At the PET-OMat-S (machine-learned potential) level, Co1 Zr4 [Ibam] (remark: without LO-TO splitting) shows a highest phonon wavenumber at q = 0 (without LO–TO splitting) of 213 cm^-1.
According to r²SCAN, Cm4Si3S12 [R3c] has an E_f of -1.57 eV atom⁻¹.
At the r²SCAN+rVV10 level, glassy P0.2857O0.7143 (remark: a learned potential made the glass) shows an optical relative permittivity ε_opt of 2.35 and a static dielectric constant κ of 4.67.
According to r²SCAN, Au1 In1 S2 [R-3m] has a normalized first moment of the occupied S 3p projected density of states about the VBM of -2.92 eV.
According to r²SCAN, RbKCrO4 [P21/m] has a conduction-band density-of-states effective mass of 13 mₑ, an effective DOS N_c (T = 300 K) of 1.2e+21 cm^-3, an energy distance from the lowest conduction band to the next of 0.00 eV, a m_h of 5.4 mₑ, a m_dh* of 7.6 mₑ and an effective density of states in the valence band at room temperature of 5.2e+20 cm^-3.
According to r²SCAN, the (100) surface of Pd8Ge [I4/mmm] has an E_surf of 1.59 J/m^2.
At the SCAN level, Hf3 Pt1 Rh2 [P4/mmm] (remark: doubtful) shows a density of electronic states g(E) within roughly 0.2 eV on either side of the Fermi level of 0.823 states/eV per atom.
According to SevenNet-0 (machine-learned potential), a (100) slab of Ca1 Rh2 Si2 [I4/mmm] (6.1 Å thick film) has an E_surf of 1.38 J/m^2.